Computed values

[r²SCAN] Sc4PdAu3 (Pmmm): ratio of absorption cross-section to particle volume for a small sphere suspended in water at wavelengths of 400 to 700 nm = 28 μm²/μm³, ratio of absorption cross-section to particle volume for a small sphere suspended in water at wavelengths of 700 to 1350 nm = 8.1 μm²/μm³
[r2SCAN+rVV10] La4CaTe5 (#139): ratio of absorption cross-section to particle volume for a small sphere suspended in water at wavelengths of 400 to 700 nm = 14 μm²/μm³, ratio of absorption cross-section to particle volume for a small sphere suspended in water at wavelengths of 700 to 1350 nm = 25 μm²/μm³
[r²SCAN] CaY2MgAu4 (R-3m): ratio of absorption cross-section to particle volume for a small sphere suspended in water at wavelengths of 400 to 700 nm = 31 μm²/μm³, ratio of absorption cross-section to particle volume for a small sphere suspended in water at wavelengths of 700 to 1350 nm = 4.0 μm²/μm³
[r²SCAN] CoCrAs2 (#164): ratio of absorption cross-section to particle volume for a small sphere suspended in water at wavelengths of 400 to 700 nm = 15 μm²/μm³, ratio of absorption cross-section to particle volume for a small sphere suspended in water at wavelengths of 700 to 1350 nm = 7.8 μm²/μm³
[r²SCAN] Pd4Cu2Au5 (C2/m): ratio of absorption cross-section to particle volume for a small sphere suspended in water at wavelengths of 400 to 700 nm = 20 μm²/μm³, ratio of absorption cross-section to particle volume for a small sphere suspended in water at wavelengths of 700 to 1350 nm = 5.1 μm²/μm³
[r²SCAN] AlNi2Sc4Ge4 (#12): ratio of absorption cross-section to particle volume for a small sphere suspended in water at wavelengths of 400 to 700 nm = 14 μm²/μm³, ratio of absorption cross-section to particle volume for a small sphere suspended in water at wavelengths of 700 to 1350 nm = 4.8 μm²/μm³
[r²SCAN] La8Au2Al (Imm2): ratio of absorption cross-section to particle volume for a small sphere suspended in water at wavelengths of 400 to 700 nm = 18 μm²/μm³, ratio of absorption cross-section to particle volume for a small sphere suspended in water at wavelengths of 700 to 1350 nm = 3.9 μm²/μm³
[r²SCAN] GaPtZr (#190): ratio of absorption cross-section to particle volume for a small sphere suspended in water at wavelengths of 400 to 700 nm = 11 μm²/μm³, ratio of absorption cross-section to particle volume for a small sphere suspended in water at wavelengths of 700 to 1350 nm = 3.2 μm²/μm³